glassy S$_{0.53}$Sb$_{0.22}$Se$_{0.13}$Ge$_{0.12}$ | r2SCAN+rVV10 (remark: a learned potential made the glass) | ρ 3.70 g cm⁻³
AgCuZn$_{2}$Au$_{2}$Si$_{2}$Te$_{8}$ (P2) | r2SCAN | mass density 6.42 g cm⁻³ | energy relative to competing phases 38 meV/atom | cohesive energy (E$_{coh}$) 2.95 eV/atom